Calculated properties

Task: estimate the LDA result for Cu8SeO3 (space group F-43m) (remark: doubtful: the cell and its end members may not have kept one structure).
Answer: alloy formation enthalpy from the Pn-3m parent compounds Cu2O and Cu2Se 107.8 meV per atom